Computed values

1. Ba3Sb2S7 (C2/c): r2SCAN+rVV10 compression modulus 29 GPa